Formula  Space group  expt.  Functional  Density [g/cm³]  Mean distance to the nearest neighbour [Å]  Lattice constant a [Å]  Lattice constant b [Å]  Lattice constant c [Å]  Β of the conventional cell [°]
low-temperature monoclinic barium bismuthate  #14  BaBiO3 (orthorhombic): density 7.88 g/cm³  DFT (PBEsol)  7.989  2.260  6.162  6.144  10.60  125.2